Compound & Symmetry & Functional & Result \\
\hline
Mn$_3$Ni$_4$Zn & R-3m & DFT-r2SCAN & wavelength of the reflectance dip 410 nm; reflectivity at the dip 39 % \\
MoPt$_6$Cu & P4/mmm & DFT-r2SCAN & average QTAIM atomic volume of Mo 11.8 Å^3; average QTAIM atomic volume of Pt 16.0 Å^3; average QTAIM atomic volume of Cu 10.4 Å^3 \\